| formula | space group | theory | magnitude of the Zn quadrupole coupling constant [MHz] | highest Zn NQR frequency [MHz] |
|---|---|---|---|---|
| VZn$_{2}$ | I4/mmm, #139 | DFT-r2SCAN | 8.25 | 2.47 |